At the a dielectric-dependent hybrid with spin–orbit coupling level, the junction between La<sub>0.5</sub>Y<sub>0.5</sub>Al<sub>0.5</sub>In<sub>0.5</sub>O<sub>3</sub> and AgNbO<sub>3</sub>, strained to NdGaO<sub>3</sub> (001) (remark: this method failed a lab check: barrier for electrons) shows an electron barrier from the first layer into the second of -3.05 eV.